Calculated properties

## rhombohedral AsLaOZn (R-3m)
r²SCAN results
bulk modulus: 90 GPa

## rock-salt LaSb, (001) plane strained biaxially by -3%
LDA results
remark: doubtful
mean density of states in a window of roughly ±0.2 eV centred on E_F: 0.178 states/eV per atom

## orthorhombic ordered Sn0.5Ge0.5Se (Pmc2_1), isolated sheet, 3-layer slab
rev-vdW-DF2 results
energy of cleavage: 0.52 J/m^2

## hexagonal SrTl3 (P6_3/mmc)
r²SCAN results
cell volume per atom: 30.3 Å³ per atom

## YB6 (Pm-3m), at 10 GPa
GGA-PBE results
mean density of states in a window of roughly ±0.2 eV centred on E_F: 0.115 states/eV per atom

## hexagonal Cu3Ni3Sn2 (P-6m2)
GGA-PBEsol results
lowest optical phonon frequency at Γ (imaginary shown as negative): 92.44 cm^-1
ρ_ph(300 K) in the ab plane: 14.35 μΩ-cm
300 K lattice-scattering resistivity along c: 6.804 μΩ-cm
electron-phonon coupling strength λ: 0.217
electronic mean free path at T = 300 K: 10.82 nm

## trigonal ReTcTi (P-3m1)
r²SCAN results
cell volume per atom: 14.7 Å³ per atom

## trigonal AsCMoTa (P3m1)
SevenNet-l3i5 (machine-learned potential) results
stiffness matrix element C44: 75.61 GPa
Poisson's ratio from the Hill-averaged bulk and shear moduli: 0.327
polycrystalline longitudinal sound velocity: 5.205 km s⁻¹
S-wave velocity of the polycrystalline material: 2.638 km s⁻¹
Θ_D (elastic): 367.1 K

## Y2Hf5O13 (P1)
GGA-PBE results
calculated bandgap energy: 4.43 eV

## orthorhombic Al2O8PV (Amm2)
r²SCAN results
D_calc: 3.57 g/cm3
energy above the convex hull of competing phases: 62 meV/atom
atomisation energy per atom: 5.96 eV atom⁻¹

## orthorhombic ordered Hf0.5Zr0.5GeO4 (Cmm2)
MACE-MPA-0+D3(BJ) (machine-learned potential) results
bulk modulus: 193 GPa

## tetragonal AcCl4Cu (P4/nbm)
r2SCAN+rVV10 results
net magnetic moment μ: 0.00 Bohr magnetons per atom

## monoclinic BiNaSn2Te4 (C2/m)
r2SCAN+rVV10 results
calculated bandgap energy: 0.54 eV

## NiSnO2(OH)2 (P21)
r2SCAN+rVV10 results
maximum on-site magnetic moment: 1.64 Bohr magnetons
saturation magnetic polarisation J_s: 0.00 T
ferromagnetic stabilization energy relative to the lowest competing magnetic order: -19 meV per magnetic atom

## HfTaH4 (I41/amd)
r²SCAN results
D_calc: 12.38 g/cm3
energy above the convex hull of competing phases: 32 meV/atom
atomisation energy per atom: 4.26 eV atom⁻¹
total density of states (TDOS) at E_F: 0.22 per eV per atom

## cubic ordered AuGa0.5Al1.5 (Pn-3m)
r²SCAN results
lowest of the three principal plasma energies: 7.48 eV
solar-weighted absorptance of a planar surface: 30 %
−Re(ε)/Im(ε) at a wavelength of 633 nm: 0.79
R(633 nm): 53 %
visible light transmission (VLT) at 10 nm film thickness: 52 %
ΔR between polarizations at 633 nm: 0 points

## tetragonal ordered La3In0.5Ga0.5 (P4/mmm)
a learned potential results
MLIP-relaxed energy of the most stable alternative polymorph from a structure search relative to the MLIP-relaxed crystal: -2 meV/atom

## rhombohedral BiO6RbTi2 (R3m)
HSE06 results
calculated bandgap energy: 4.09 eV

## CsCl-type CuY
revPBE results
mean density of states in a window of roughly ±0.2 eV centred on E_F: 0.600 states/eV per atom
mean Fermi velocity ⟨v_F⟩: 5.721 10⁵ m/s

## hexagonal AgTe (P6_3mc)
HSEsol results
calculated bandgap energy: 0.00 eV
experimental value: AgTe (orthorhombic, Pnma): band gap = 0.73 eV

## Pt3PdSi2Ge2 (Pm), 1 + 1 superlattice
AM05 results
mean density of states in a window of roughly ±0.4 eV centred on E_F: 0.258 states/eV per atom

## rhombohedral F6HgZr (R-3)
r²SCAN results
formation energy per atom: -3.08 eV atom⁻¹

## monoclinic BiMnO5P (P2_1/c)
r2SCAN+U results
maximum on-site magnetic moment: 4.21 Bohr magnetons
saturation magnetic polarisation J_s: 0.00 T
ferromagnetic stabilization energy relative to the lowest competing magnetic order: -2 meV per magnetic atom

## antifluorite Na2Se (Fm-3m), at 1 GPa
GGA-PBEsol results
unit cell dimension a: 6.681 Å
D_calc: 2.783 g/cm3
⟨d_NN⟩: 2.893 Å
shortest Se nearest-neighbour distance: 2.893 Å
distance from selenium to the furthest atom in its first coordination sphere: 2.893 Å
volume change: -3.515 %
experimental value: Na2Se (Fm-3m) at ambient pressure: density = 2.62 g/cm³ (298 K); Na2Se (fluorite, Fm-3m) at ambient pressure: a = 6.81 Å (X-ray diffraction)